DFT results

Within r2SCAN+U, monoclinic tetrapotassium divanadate [C2/m, #12] is found to have a volume of the unit cell (26 atoms) of 451.6 Å³. Within PET-OMat-S (machine-learned potential), orthorhombic Cr$_2$TaNbO$_8$ [Imm2, #44] is found to have a volume of the unit cell of 272.9 Å³, a number of formula units Z of 2 and a volume per atom of 11.37 Å³.